Calculated properties

According to r²SCAN, rhombohedral Pt8MnLa3 (R3m, #160) has a number of electrons in occupied 5d states per La atom of 2.2, a centroid of the occupied La 5d PDOS (EF = 0) of -3.35 eV, a number of electrons in occupied 4f states per La atom of 0.2, a centroid of the occupied La 4f PDOS (EF = 0) of -2.55 eV, a number of electrons in occupied 3d states per Mn atom of 5.3 and a centroid of the occupied Mn 3d PDOS (EF = 0) of -4.01 eV.

At the r²SCAN level, the (121) surface of ZrCoCu (Imma) shows a specific surface energy of 2.02 J/m².